First-principles data

Compound	Space group	Case	Functional	r2SCAN e-ph coupling parameter λ (incl. SOC correction, if any)
RbNa3Ag8	P3m1	spin-orbit: if heavy	linear response in r2SCAN	0.22